DFT-PBEsol gives zinc-blende CdTe (F-43m) a cell volume V (Z = 4) of 273.7 Å³.
DFT-PBEsol gives Ti2CN (P4/mmm) a unit cell volume (Z = 1) of 38.27 Å³.
r2SCAN+rVV10 gives cubic perovskite potassium bismuthate a unit cell volume (5 atoms) of 72.75 Å³.
PBE0 gives tetragonal GeIn2N4Zn (I-42m) a unit cell volume (16 atoms) of 213.2 Å³ and a volume per atom of 13.33 Å³.
DFT-r2SCAN predicts that orthorhombic La3NpO8 (Cmcm) has a unit-cell volume (Z = 4) of 718.1 Å³.
DFT-r2SCAN predicts that orthorhombic AgAu2LiO6Ti2 (Cmcm) has a volume of the conventional unit cell of 584.6 Å³, a number of atoms in the cell of 48 and a volume per atom of 12.18 Å³.
PBEsol+D3 gives tetragonal Hg2SSe (P-4m2) a unit cell volume of 103.3 Å³ and a number of formula units Z of 1.
r2SCAN+rVV10 gives triclinic C4H7N8NaO3 (P-1) a unit cell volume (46 atoms) of 431.5 Å³ and a volume per atom of 9.380 Å³.
SevenNet-0 (machine-learned potential) gives cubic AlCHf3 (Pm-3m) a cell volume V of 90.36 Å³ and a number of atoms in the cell of 5.
optB88-vdW gives monoclinic IrLa (C2/m) a unit cell volume of 230.5 Å³, a number of atoms in the cell of 8 and a volume per atom of 28.82 Å³.
r2SCAN+rVV10 predicts that trigonal Ca2GeSe3 (P-3m1) has a unit-cell volume (Z = 1) of 148.4 Å³.
GFN1-xTB (tight binding) predicts that InB3N4 (Cm) (remark: doubtful: it relaxed to a cell whose proportions differ from the given one's by over 8%) has a volume of the unit cell (16 atoms) of 192.6 Å³ and a volume per atom of 12.04 Å³.
HSE12s predicts that orthorhombic Cu2SnTe3 (Imm2) has a unit cell volume of 350.5 Å³ and a number of atoms in the cell of 12.
DFT (LDA) predicts that RbAgZrF6 (P312) (remark: doubtful: it relaxed to a cell whose proportions differ from the given one's by over 8%) has a volume of the conventional unit cell of 153.9 Å³, a number of atoms in the cell of 9 and a volume per atom of 17.09 Å³.
DFT-PBEsol predicts that tetragonal MoRu2Ti (P4/mmm) has a cell volume (Z = 1) of 57.00 Å³.
r2SCAN+rVV10 predicts that Fe4Ag5 (I4/mmm) has a volume of the conventional unit cell (Z = 2) of 270.1 Å³.
rVV10 gives monoclinic AlBiSe (P2_1/m) a cell volume V of 183.9 Å³, a number of atoms in the cell of 6 and a volume per atom of 30.65 Å³.
DFT-PBE gives cubic gold(I) iodide (AuI) (F-43m) a volume of the conventional unit cell (Z = 4) of 282.4 Å³.
DFT-PBEsol gives monoclinic CdO4Zn3 (Pm) a unit cell volume of 102.8 Å³ and a number of formula units Z of 1.
DFT-PBEsol predicts that rhombohedral zinc silicon nitride (ZnSiN2) (R3m) has a cell volume V (hexagonal axes) of 126.3 Å³ and a number of formula units Z of 3.
WC gives Sr3NBi (Pm-3m) a unit cell volume of 138.7 Å³ and a number of atoms in the cell of 5.
r2SCAN+D3(BJ)-ATM gives tetragonal KNaRbSe4Ta (I-4) a volume of the unit cell of 536.9 Å³ and a number of formula units Z of 2.
DFT-HSE06 predicts that monoclinic Cd3SeTe3Zn (Cm) has a cell volume V (16 atoms) of 512.8 Å³ and a volume per atom of 32.05 Å³.
DFT-HSE06 predicts that cubic Ba2CrO6Sb (Fm-3m) has a volume of the unit cell of 519.3 Å³ and a number of formula units Z of 4.
PET-OMAD-S (machine-learned potential) predicts that orthorhombic Mg2SSe (Pmmn) has a unit-cell volume of 150.2 Å³ and a number of atoms in the cell of 8.
DFT-r2SCAN gives rhombohedral Al2AsP (R3m) a unit-cell volume (hexagonal axes, 12 atoms) of 260.2 Å³ and a volume per atom of 21.69 Å³.
optB88-vdW predicts that tetragonal Pd3Sn (I4/mmm) has a cell volume of 135.2 Å³ and a number of formula units Z of 2.
DFT-PBEsol gives monoclinic NiPd (C2/m) a unit-cell volume of 100.7 Å³, a number of atoms in the cell of 8 and a volume per atom of 12.58 Å³.
r2SCAN+D3(BJ) gives AlB4N3As2 (Cm) a unit cell volume of 266.5 Å³, a number of atoms in the cell of 20 and a volume per atom of 13.33 Å³.
r2SCAN0 predicts that tetragonal AlAu2BSe4 (I-4) has a unit cell volume of 338.5 Å³, a number of atoms in the cell of 16 and a volume per atom of 21.16 Å³.
DFT-PBEsol gives cubic lanthanum monoxide (LaO) (Fm-3m) a cell volume of 132.0 Å³ and a number of formula units Z of 4.
DFT-PBEsol predicts that Pb3HgSe2Te2 (P3m1) has a volume of the conventional unit cell (Z = 1) of 310.8 Å³.